Calculated properties

formula, symmetry, system, theory, result
MnSn2(BO3)2, "C2/m, monoclinic", tin-119 Mössbauer spectra, r2SCAN+rVV10, isomer shift against CaSnO3 or SnO2 (Sn) 3.11 mm/s; quadrupole splitting (Sn) 2.19 mm/s; field gradient Vzz (Sn) -26.3 ×10²¹ V/m²; field gradient's asymmetry (Sn) 0.19
Rh2SnSi, Pmmn, 119Sn Mössbauer spectrum, DFT (r2SCAN), isomer shift against CaSnO3 or SnO2 (Sn) 1.82 mm/s; quadrupole splitting (Sn) 1.00 mm/s; field gradient Vzz (Sn) -10.9 ×10²¹ V/m²; field gradient's asymmetry (Sn) 0.82
La3Pd3In2Sn, "Amm2, orthorhombic", tin-119 Mössbauer spectra, DFT (r2SCAN), isomer shift against CaSnO3 or SnO2 (Sn) 1.81 mm/s; quadrupole splitting (Sn) -0.98 mm/s; field gradient Vzz (Sn) 11.5 ×10²¹ V/m²; field gradient's asymmetry (Sn) 0.40
Cs2CdSnCl6, "Fm-3m, cubic", tin-119 Mössbauer spectra, r2SCAN+rVV10, isomer shift against CaSnO3 or SnO2 (Sn) 4.29 mm/s; quadrupole splitting (Sn) 0.00 mm/s
KSnMoF6, "P3, trigonal", tin-119 Mössbauer spectra, DFT (r2SCAN), isomer shift against CaSnO3 or SnO2 (Sn) 4.05 mm/s; quadrupole splitting (Sn) 1.09 mm/s; field gradient Vzz (Sn) -13.1 ×10²¹ V/m²; field gradient's asymmetry (Sn) 0.00